Calculated properties

Sr2SnAs2 (No. 127) | r²SCAN+rVV10 | ratio of absorption cross-section to particle volume for a small sphere suspended in water at wavelengths of 400 to 700 nm 15 μm²/μm³ | ratio of absorption cross-section to particle volume for a small sphere suspended in water at wavelengths of 700 to 1350 nm 13 μm²/μm³
TiVC (I-42d) | r2SCAN meta-GGA | ratio of absorption cross-section to particle volume for a small sphere suspended in water at wavelengths of 400 to 700 nm 14 μm²/μm³ | ratio of absorption cross-section to particle volume for a small sphere suspended in water at wavelengths of 700 to 1350 nm 5.2 μm²/μm³
Zr2Rh5Sb (No. 55) | r2SCAN meta-GGA | ratio of absorption cross-section to particle volume for a small sphere suspended in water at wavelengths of 400 to 700 nm 8.7 μm²/μm³ | ratio of absorption cross-section to particle volume for a small sphere suspended in water at wavelengths of 700 to 1350 nm 2.8 μm²/μm³
Mg2Bi (No. 139) | r2SCAN meta-GGA | ratio of absorption cross-section to particle volume for a small sphere suspended in water at wavelengths of 400 to 700 nm 11 μm²/μm³ | ratio of absorption cross-section to particle volume for a small sphere suspended in water at wavelengths of 700 to 1350 nm 3.0 μm²/μm³
CaGa2Al4 (No. 65) | r2SCAN meta-GGA | ratio of absorption cross-section to particle volume for a small sphere suspended in water at wavelengths of 400 to 700 nm 8.3 μm²/μm³ | ratio of absorption cross-section to particle volume for a small sphere suspended in water at wavelengths of 700 to 1350 nm 3.5 μm²/μm³
La3Cu2AgIn3 (No. 189) | r2SCAN meta-GGA | ratio of absorption cross-section to particle volume for a small sphere suspended in water at wavelengths of 400 to 700 nm 17 μm²/μm³ | ratio of absorption cross-section to particle volume for a small sphere suspended in water at wavelengths of 700 to 1350 nm 4.5 μm²/μm³
LaMgPdCu (R3m) | r2SCAN meta-GGA | ratio of absorption cross-section to particle volume for a small sphere suspended in water at wavelengths of 400 to 700 nm 25 μm²/μm³ | ratio of absorption cross-section to particle volume for a small sphere suspended in water at wavelengths of 700 to 1350 nm 5.3 μm²/μm³
Sr3CaMg3 (No. 65) | r2SCAN meta-GGA | ratio of absorption cross-section to particle volume for a small sphere suspended in water at wavelengths of 400 to 700 nm 45 μm²/μm³ | ratio of absorption cross-section to particle volume for a small sphere suspended in water at wavelengths of 700 to 1350 nm 7.1 μm²/μm³